DFT results

We ran r²SCAN+rVV10 on BiZnO2F [P4mm] and found that its distance to the convex hull is 36 meV per atom, its energy of cohesion is 4.00 eV atom⁻¹, its ρ_calc is 7.64 g/cm^3 and its formation energy per atom including spin-orbit coupling is -1.753 eV atom⁻¹.

When FeW3(PO4)6 [P1] is calculated with r²SCAN+U, the distance to the convex hull is 3 meV per atom and the ρ_calc is 4.18 g/cm^3.